Calculated properties

r2SCAN+rVV10 predicts that amorphous Si65La35 oxynitride with 55% N (remark: a learned potential made the glass) has a mean Z*_La of 4.04 e, a mean Z*_N of -2.57 e, a mean Z*_O of -2.24 e and a mean Z*_Si of 3.14 e.